Computed values

FePd4Ag2 (space group R-3m) was studied in DFT-r2SCAN, where its avg. Bader charge (Fe) equals 0.58 e, its avg. Bader charge (Pd) equals -0.19 e and its avg. Bader charge (Ag) equals 0.09 e.
Within DFT-r2SCAN, CaLa12Co6 (space group Im-3) is found to have a theoretical density of 6.17 g/cm^3.
Nb2Ru5SnB2 (space group P4/mbm) was studied in DFT-r2SCAN, where its real part of the relative permittivity at 633 nm equals 18 and its optical dielectric constant (imaginary part, 633 nm) equals 30.
Within DFT-r2SCAN, BaSr2GaO4F (space group I4/mcm) (at 600 K) is found to have a phonon thermal conductivity along the a axis of 1.6 W/(m·K), a κ_lat (b axis) of 1.6 W/(m·K) and a c-axis lattice thermal conductivity of 1.7 W/(m·K).